Simulation summary

crystal; symmetry; functional; intrinsic σ/τ along the a axis at 900 K [×10¹⁸ per Ω m s]; undoped electrical conductivity over relaxation time along the b axis at 900 K [×10¹⁸ per Ω m s]; ratio of c-axis electrical conductivity to relaxation time at 900 K without doping [×10¹⁸ per Ω m s]
Cs2P3; Fmmm; HSE06 + SOC; 0.00081; 0.0016; 0.0016